{"formula": "SrS4O13", "sg": "C2/c", "xc": "r²SCAN", "field gradient Vzz (Sr) [×10²¹ V/m²]": 3.94, "field gradient's asymmetry (Sr)": 0.72, "quadrupole coupling size (Sr) [MHz]": 29.1, "highest NQR line (Sr) [MHz]": 4.64}